Calculated properties

chalcopyrite AgAlTe<sub>2</sub> by PET-OMAD-S (machine-learned potential) => G<sub>Hill</sub> 16.31 GPa, Young's modulus E in the Hill approximation 43.89 GPa, single-crystal elastic constant C11 62.76 GPa, single-crystal elastic constant C12 40.91 GPa, single-crystal elastic constant C13 40.55 GPa, single-crystal elastic constant C33 58.17 GPa
tetragonal GeZn<sub>2</sub>Zr (#123) by SevenNet-0 (machine-learned potential) => G<sub>Hill</sub> 30.87 GPa, Young's modulus E in the Hill approximation 84.88 GPa, single-crystal elastic constant C11 170.0 GPa, single-crystal elastic constant C12 132.6 GPa, single-crystal elastic constant C13 87.10 GPa, single-crystal elastic constant C33 115.8 GPa
CaCd2Sb2 (P-3m1) by PBEsol => G<sub>Hill</sub> 20.15 GPa, Young's modulus E in the Hill approximation 52.56 GPa, single-crystal elastic constant C11 82.40 GPa, single-crystal elastic constant C12 33.81 GPa, single-crystal elastic constant C13 25.72 GPa, single-crystal elastic constant C33 69.74 GPa
hexagonal ordered Si<sub>0.5</sub>Sn<sub>0.5</sub> (#187), under biaxial strain of +1.5% in the (0001) plane by PBEsol => G<sub>Hill</sub> 35.01 GPa, Young's modulus E in the Hill approximation 86.65 GPa, single-crystal elastic constant C11 105.3 GPa, single-crystal elastic constant C12 32.25 GPa, single-crystal elastic constant C13 22.72 GPa, single-crystal elastic constant C33 130.1 GPa
tetragonal NNbTa (#129) by PET-OMat-S (machine-learned potential) => G<sub>Hill</sub> 81.66 GPa, Young's modulus E in the Hill approximation 220.8 GPa, single-crystal elastic constant C11 372.3 GPa, single-crystal elastic constant C12 196.7 GPa, single-crystal elastic constant C13 201.8 GPa, single-crystal elastic constant C33 301.4 GPa
Pb2SnSTe2 (P-3m1) by LDA => G<sub>Hill</sub> 32.95 GPa, Young's modulus E in the Hill approximation 82.05 GPa, single-crystal elastic constant C11 96.04 GPa, single-crystal elastic constant C12 26.14 GPa, single-crystal elastic constant C13 40.34 GPa, single-crystal elastic constant C33 77.30 GPa
cubic Ag<sub>3</sub>Br<sub>4</sub>K (#221) by PET-OMAD-S (machine-learned potential) => G<sub>Hill</sub> 10.67 GPa, Young's modulus E in the Hill approximation 29.51 GPa, highest zone-center phonon frequency of the computed cell 231.9 cm-1, Poisson's ratio (Voigt–Reuss–Hill average) 0.383, polycrystalline longitudinal sound velocity 3.160 km/s, polycrystalline shear wave velocity 1.376 km/s
tetragonal Bi<sub>2</sub>O<sub>2</sub>Se (#139) by PBE => G<sub>Hill</sub> 27.14 GPa, Young's modulus E in the Hill approximation 72.69 GPa, single-crystal elastic constant C11 149.1 GPa, single-crystal elastic constant C12 64.48 GPa, single-crystal elastic constant C13 38.10 GPa; vs experiment: Young's modulus = 59.9 GPa